Within r²SCAN+rVV10, the (122̄) face of monoclinic C₆O₃N₆ (space group P2₁) is found to have a surface energy σ of 0.16 J m⁻².
Within WC, cubic RhGe₂ (space group Fm3̄m) (same cell size and shape as RhSn₂) is found to have a density of states N(E) averaged over approximately EF ± 0.2 eV of 0.526 states/eV per atom and a Fermi velocity averaged over the Fermi surface of 6.385 10⁵ m/s.
Within r2SCAN meta-GGA, triclinic CaBi₆O₄(PO₄)₄ (space group P1̄) is found to have a single-crystal elastic constant C44 of 54.8 GPa, a single-crystal elastic constant C55 of 42.7 GPa, a single-crystal elastic constant C66 of 29.8 GPa, a single-crystal elastic constant C14 of -2.2 GPa, a single-crystal elastic constant C15 of -20.9 GPa and a single-crystal elastic constant C16 of -6.7 GPa.
2H-GaS ([0001] axis strained uniaxially by -1.5%) was studied in r²SCAN+D3(BJ), where its computed bandgap equals 1.83 eV. Measurements on unstrained GaS (P63/mmc) find a band gap of 2.5 eV.
Within r²SCAN+rVV10, Ag2In2TeSe3 (space group C2) is found to have a bulk modulus of 51 GPa.
The (101) face of tetragonal CaLa₂Se₄ (space group I4̄2d) (terminated by half a plane of La, with Se and Ca beneath, from the bulk band edges) was studied in r²SCAN+rVV10, where its surface electron affinity equals 2.23 eV.
monoclinic Cd₂P₃I (space group C2/c) was studied in r2SCAN meta-GGA, where its Vzz(Cd) equals -13.1 ×10²¹ V/m², its Cd-site field-gradient asymmetry parameter equals 0.97, its Vzz(I) equals -21.2 ×10²¹ V/m², its I-site field-gradient asymmetry parameter equals 0.15, its I quadrupolar coupling magnitude equals 353 MHz and its highest nuclear quadrupole resonance frequency of iodine equals 105 MHz.
The (100) face of tetragonal YIrSi₃ (space group I4mm) (YIrSi₃-terminated, with YIrSi₃ beneath) was studied in r2SCAN meta-GGA, where its isotropic surface stress f (tensile positive) equals 2.7 N/m.
Interstitial N in amorphous GeO2 (mean over sites) was studied in r2SCAN meta-GGA (remark: the same calculation in HSE06 failed its lab check; a learned potential made the glass), where its (0/+1) thermodynamic transition level above the valence band edge equals 1.49 eV, its (−1/0) thermodynamic transition level above the valence band edge equals 2.93 eV and its (−2/−1) thermodynamic transition level above the valence band edge equals 4.23 eV.
Within GGA-PBEsol, cubic NbVW₂ (space group F4̄3m) is found to have an intrinsic resistivity at 300 K of 6.3 μΩ·cm.
RbAu2Pb2 (space group C2/m) was studied in r2SCAN meta-GGA, where its orbital-resolved DOS at EF for Au 5d (eV⁻¹ per Au atom) equals 0.074, its orbital-resolved DOS at EF for Pb 6s (eV⁻¹ per Pb atom) equals 0.021 and its orbital-resolved DOS at EF for Pb 6p (eV⁻¹ per Pb atom) equals 0.57.
I4/mmm RbAgO(100) on I-42d CuGaSe2(103) was studied in r²SCAN+rVV10 with HSE06 band edges, where its valence-band offset (film minus the substrate) equals -0.668 eV and its conduction-band offset (film minus the substrate) equals 0.849 eV.
monoclinic Li₄Ni₃Mn(PO₄)₄ (space group Pm) was studied in HSE06, on the structure from r²SCAN+U, where its high-frequency dielectric constant equals 2.94.
F on the O site complexed with Hf on the In site in monoclinic InGaZnO₄ (space group P2/m) (long-range-ordered alloy) was studied in HSE06 hybrid DFT, where its total spin moment for q = +2 equals 0 μB.
triclinic C₁₄H₁₂ClN₅ (space group P1̄) was studied in r²SCAN+rVV10, where its V/N equals 10.0 A^3/atom.
Within r²SCAN+rVV10, orthorhombic FrLuHgS₃ (space group Cmcm) is found to have a formation energy from the elements of -1.46 eV atom⁻¹.